Computed values

At the rev-vdW-DF2 level, WRu₄Al₃ (space group I4/mmm, #139) (-2.25% uniaxial strain along [100], other dimensions held) shows a density of states within about 0.2 eV of the Fermi level of 0.316 states/eV per atom.